Computed values

We ran r2SCAN meta-GGA on SrCaZnAsP (space group Cmc2_1, #36) and found that its theoretical non-polar reference's band gap is 0.76 eV. When MgVSiO5 (space group P1, #1) is calculated with r2SCAN+U, the theoretical non-polar reference's band gap is 0.99 eV.